With Meep, on r2SCAN, we obtain for TiNi2Zn in Fm-3m (gap: HSE06, wavelength: 438, period: 120, width: 36, height: 180) a wire-grid extinction ratio at 438 nm of 43.0 dB and a wire-grid transmittance at 438 nm of 62 %.